Computed values

r²SCAN run on tetragonal zinc cyanamide (I4̄2d) finished: modulus of elasticity in shear = 23.8 GPa, Young's modulus = 65.0 GPa, Poisson coefficient = 0.36, ρ = 3.35 g/cm3, bulk modulus under hydrostatic loading = 58.0 GPa, universal anisotropy = 1.8
r²SCAN+rVV10 run on tetragonal BiSnO₂Br (I4mm) finished: modulus of elasticity in shear = 27 GPa, Young's modulus = 68 GPa
r²SCAN+U+rVV10 run on monoclinic Mg₂VCl₆ (C2/m) finished: modulus of elasticity in shear = 14 GPa, Young's modulus = 36 GPa
r²SCAN run on Ca2Rh3 (Cmce) finished: modulus of elasticity in shear = 29 GPa, Young's modulus = 78 GPa
PBEsol run on hexagonal VW₃C₄ (P6₃mc) finished: modulus of elasticity in shear = 239 GPa, Young's modulus = 593 GPa
r²SCAN run on tetragonal MnCo₂ (I4/mmm) finished: modulus of elasticity in shear = 109 GPa, Young's modulus = 272 GPa, Poisson coefficient = 0.25, ρ = 8.13 g/cm3, bulk modulus under hydrostatic loading = 179 GPa, universal anisotropy = 0.74
r²SCAN+U run on Ag₂ZnFeF₇ weberite finished: modulus of elasticity in shear = 27.4 GPa, Young's modulus = 74.0 GPa, Poisson coefficient = 0.35, ρ = 5.31 g/cm3, bulk modulus under hydrostatic loading = 81.4 GPa, universal anisotropy = 0.23
r²SCAN run on orthorhombic Y₃RuIn (Fmmm) finished: modulus of elasticity in shear = 19.8 GPa, Young's modulus = 53.9 GPa, Poisson coefficient = 0.36, ρ = 6.27 g/cm3, bulk modulus under hydrostatic loading = 63.1 GPa, universal anisotropy = 3.8
PBEsol run on orthorhombic lead metaniobate (Pbcn) finished: modulus of elasticity in shear = 45 GPa, Young's modulus = 117 GPa [experiment: PbNb2O6 (Amm2): Young's modulus = 40 GPa (poled ceramic)]
r²SCAN run on tetragonal TiGa₂Al (I4̄m2) finished: modulus of elasticity in shear = 89.4 GPa, Young's modulus = 213 GPa, Poisson coefficient = 0.19, ρ = 5.75 g/cm3, bulk modulus under hydrostatic loading = 115 GPa, universal anisotropy = 0.40
r²SCAN+rVV10 run on MnIrO4 (I41md) finished: modulus of elasticity in shear = 108 GPa, Young's modulus = 286 GPa
r²SCAN run on tetragonal La₅Cu₂Zn (I4/mcm) finished: modulus of elasticity in shear = 14.3 GPa, Young's modulus = 38.2 GPa, Poisson coefficient = 0.34, ρ = 6.63 g/cm3, bulk modulus under hydrostatic loading = 38.8 GPa, universal anisotropy = 0.18
r²SCAN run on Ga2SeS2 (Cc) finished: modulus of elasticity in shear = 25.0 GPa, Young's modulus = 61.2 GPa, Poisson coefficient = 0.22, ρ = 4.08 g/cm3, bulk modulus under hydrostatic loading = 34.7 GPa, universal anisotropy = 0.45
r²SCAN run on monoclinic Ca₅Si₂N₆ (C2/m) finished: modulus of elasticity in shear = 52 GPa, Young's modulus = 134 GPa
r²SCAN run on rhombohedral SrAg₆F₈ (R3̄) finished: modulus of elasticity in shear = 6.6 GPa, Young's modulus = 19.0 GPa, Poisson coefficient = 0.45, ρ = 6.28 g/cm3, bulk modulus under hydrostatic loading = 60.7 GPa, universal anisotropy = 12
r²SCAN+U run on monoclinic Mn₅V₄O₁₂ (C2/c) finished: modulus of elasticity in shear = 56 GPa, Young's modulus = 151 GPa
r²SCAN run on tetragonal Mg₃Ag₂Ga (P4/mmm) finished: modulus of elasticity in shear = 24.7 GPa, Young's modulus = 65.7 GPa, Poisson coefficient = 0.33, ρ = 5.45 g/cm3, bulk modulus under hydrostatic loading = 64.7 GPa, universal anisotropy = 5.5
r²SCAN run on monoclinic Sr₂Ag(BO₃)₂ (C2/m) finished: modulus of elasticity in shear = 28.9 GPa, Young's modulus = 77.3 GPa, Poisson coefficient = 0.34, ρ = 4.80 g/cm3, bulk modulus under hydrostatic loading = 69.9 GPa, universal anisotropy = 3.0
r²SCAN run on orthorhombic Ag₂GeS₃ (Imm2) finished: modulus of elasticity in shear = 11.6 GPa, Young's modulus = 32.7 GPa, Poisson coefficient = 0.41, ρ = 4.78 g/cm3, bulk modulus under hydrostatic loading = 56.4 GPa, universal anisotropy = 4.0 [experiment: Ag2GeS3 (orthorhombic, Cmc21): density = 4.828 g/cm³ (calculated from lattice parameters, X-ray)]
r²SCAN run on rhombohedral Y₅Ti₃N₈ (R3̄m) finished: modulus of elasticity in shear = 147 GPa, Young's modulus = 355 GPa
r²SCAN run on monoclinic NaCa₂IO₆ (P2₁/c) finished: modulus of elasticity in shear = 52 GPa, Young's modulus = 130 GPa
r²SCAN run on hexagonal Sc₃GeN₂ (P6₃/mmc) finished: modulus of elasticity in shear = 109 GPa, Young's modulus = 263 GPa, Poisson coefficient = 0.21, ρ = 4.66 g/cm3, bulk modulus under hydrostatic loading = 150 GPa, universal anisotropy = 0.00
r²SCAN run on Ba2Mg3In2 (C2/m) finished: modulus of elasticity in shear = 16.3 GPa, Young's modulus = 40.9 GPa, Poisson coefficient = 0.26, ρ = 4.18 g/cm3, bulk modulus under hydrostatic loading = 27.5 GPa, universal anisotropy = 0.56
r²SCAN run on monoclinic BaUO₂(PO₄)F (P2₁/c) finished: modulus of elasticity in shear = 30.0 GPa, Young's modulus = 76.9 GPa, Poisson coefficient = 0.28, ρ = 5.72 g/cm3, bulk modulus under hydrostatic loading = 55.6 GPa, universal anisotropy = 0.71